Simulation summary

We ran r2SCAN on Ti₃TaC₄ in Pm3̄m (remark: metallic, and in good metals electrons carry most of the heat) and found that its carrier thermal conductivity at 300 K according to the Wiedemann–Franz law is 52 W m-1 K-1, its bulk/shear modulus ratio is 1.31, its longitudinal elastic wave velocity (vl) is 8.80 km s⁻¹, its transverse speed of sound is 5.41 km s⁻¹, its average acoustic velocity is 5.97 km s⁻¹, its TD is 814 K and its κ_min is 2.3 W m-1 K-1.
When SrPd₅Ge₂ in Immm is calculated with r2SCAN (remark: metallic, and in good metals electrons carry most of the heat), the carrier thermal conductivity at 300 K according to the Wiedemann–Franz law is 32 W m-1 K-1, the bulk/shear modulus ratio is 2.62, the longitudinal elastic wave velocity (vl) is 4.37 km s⁻¹, the transverse speed of sound is 2.20 km s⁻¹, the average acoustic velocity is 2.47 km s⁻¹, the TD is 281 K and the κ_min is 0.71 W m-1 K-1.
We ran r2SCAN on Ti₆PdAu in Pm3̄ (remark: metallic, and in good metals electrons carry most of the heat) and found that its carrier thermal conductivity at 300 K according to the Wiedemann–Franz law is 13 W m-1 K-1, its bulk/shear modulus ratio is 2.25, its longitudinal elastic wave velocity (vl) is 5.48 km s⁻¹, its transverse speed of sound is 2.90 km s⁻¹, its average acoustic velocity is 3.24 km s⁻¹, its TD is 380 K and its κ_min is 0.98 W m-1 K-1.
When Ru₂PdAl₃ in Cmmm is calculated with r2SCAN (remark: metallic, and in good metals electrons carry most of the heat), the carrier thermal conductivity at 300 K according to the Wiedemann–Franz law is 170 W m-1 K-1, the bulk/shear modulus ratio is 1.70, the longitudinal elastic wave velocity (vl) is 6.78 km s⁻¹, the transverse speed of sound is 3.89 km s⁻¹, the average acoustic velocity is 4.32 km s⁻¹, the TD is 542 K and the κ_min is 1.4 W m-1 K-1.
We ran r2SCAN on CoBe₅ in F4̄3m (remark: metallic, and in good metals electrons carry most of the heat) and found that its carrier thermal conductivity at 300 K according to the Wiedemann–Franz law is 46 W m-1 K-1, its bulk/shear modulus ratio is 1.06, its longitudinal elastic wave velocity (vl) is 9.82 km s⁻¹, its transverse speed of sound is 6.35 km s⁻¹, its average acoustic velocity is 6.97 km s⁻¹, its TD is 1038 K and its κ_min is 3.1 W m-1 K-1.
When Co₅Ga in C2/m is calculated with r2SCAN (remark: metallic, and in good metals electrons carry most of the heat), the electronic thermal conductivity at 300 K from the Wiedemann–Franz law (PBEsol) is 110 W m-1 K-1, the bulk/shear modulus ratio is 2.47, the longitudinal elastic wave velocity (vl) is 5.71 km s⁻¹, the transverse speed of sound is 2.93 km s⁻¹, the average acoustic velocity is 3.28 km s⁻¹, the TD is 435 K and the κ_min is 1.3 W m-1 K-1.
When CaPtGa₆ in P4/mmm is calculated with r2SCAN (remark: metallic, and in good metals electrons carry most of the heat), the carrier thermal conductivity at 300 K according to the Wiedemann–Franz law is 39 W m-1 K-1, the bulk/shear modulus ratio is 2.96, the longitudinal elastic wave velocity (vl) is 4.03 km s⁻¹, the transverse speed of sound is 1.94 km s⁻¹, the average acoustic velocity is 2.18 km s⁻¹, the TD is 245 K and the κ_min is 0.62 W m-1 K-1.
We ran r2SCAN on NiRuGaAl in Pmmm (remark: metallic, and in good metals electrons carry most of the heat) and found that its carrier thermal conductivity at 300 K according to the Wiedemann–Franz law is 130 W m-1 K-1, its bulk/shear modulus ratio is 1.85, its longitudinal elastic wave velocity (vl) is 6.44 km s⁻¹, its transverse speed of sound is 3.61 km s⁻¹, its average acoustic velocity is 4.02 km s⁻¹, its TD is 514 K and its κ_min is 1.4 W m-1 K-1.